Calculations on MgYKS3 [P21/m, #11] with r²SCAN + SOC yield a spin splitting of the valence band of 0.00 meV, a valence-band spin-splitting strength αv of 0.00 eV Å, a spin-splitting energy ΔE (CB) of 0.00 meV and a k-linear conduction-band spin-splitting coefficient of 0.00 eV Å.